Task: estimate the r²SCAN+rVV10 result for SnTe(100) (Fm3̄m) on top of MnO(100) (Fm3̄m).
Answer: work of separation 0.77 J m-2, d_min (film–substrate) 3.05 Å and interface dipole potential 0.26 eV

Task: estimate the r²SCAN+rVV10 result for Fm-3m VN(100) on F-43m InP(110), fit 2 (remark: this method failed a lab check: work of separation).
Answer: work of separation 0.854 J m-2

Task: estimate the r²SCAN+rVV10 result for ZrN(100) (Fm3̄m) on top of MgF₂(100) (P4₂/mnm) (remark: this method failed a lab check: work of separation).
Answer: work of separation 0.598 J m-2

Task: estimate the r²SCAN+rVV10 result for BaTiO₃(112̄0) (R3m) on top of ScAlO₃(100) (Pnma).
Answer: work of separation 1.81 J m-2, d_min (film–substrate) 1.80 Å and interface dipole potential -0.17 eV

Task: estimate the r²SCAN+rVV10 result for Sn(110) (I4₁/amd) on top of LaZn₅(101̄0) (P6/mmm), fit 2.
Answer: work of separation 2.07 J m-2, d_min (film–substrate) 2.61 Å and interfacial contact potential 0.487 eV

Q: What does r²SCAN+rVV10 give for Pnma SrRuO3(010) on F-43m GaP(100) (remark: this method failed a lab check: work of separation)?
A: The work of separation is 2.12 J m-2.

Task: estimate the r²SCAN+rVV10 result for I4/mmm In(110) on Fm-3m YB12(100).
Answer: work of separation 2.15 J m-2, d_min (film–substrate) 2.37 Å and interfacial contact potential -1.02 eV

Q: What does r²SCAN+rVV10 give for AlSb(110) (F4̄3m) on top of CdSnAs₂(110) (I4̄2d)?
A: The work of separation is 1.49 J m-2, the closest approach of atoms across the junction is 2.42 Å and the interface dipole energy is -0.01 eV.